With DFT-PBE, we obtain for CsBe2BO3F2 [No. 155] a conventional cell volume (hexagonal axes, Z = 3) of 382.6 Å³.
With rVV10, we obtain for MgZnAsI [No. 166] a unit cell volume (hexagonal axes, 24 atoms) of 608.2 Å³.
Calculations on cubic BaSnO3 [Pm-3m] with rigid-ion Morse (force field) yield a cell volume V (Z = 1) of 70.20 Å³.
With PBEsol+D3(BJ), we obtain for B2 neptunium monoselenide a cell volume of 39.59 Å³, a number of formula units Z of 1 and a volume per atom of 19.80 Å³.
Calculations on NaSnO3 [No. 99] with SevenNet-0 (machine-learned potential) yield a volume of the unit cell of 77.23 Å³ and a number of atoms in the cell of 5.
With DFT-r2SCAN, we obtain for Sc2FeRuRh4B2 [No. 127] a conventional cell volume (20 atoms) of 260.8 Å³.
With r2SCAN+rVV10, we obtain for B2 CoGa [No. 221] a unit cell volume of 22.79 Å³ and a number of atoms in the cell of 2.
With r2SCAN+rVV10, we obtain for Rb3La3ZrSe8 [No. 166] a cell volume V (hexagonal axes, Z = 3) of 1543 Å³.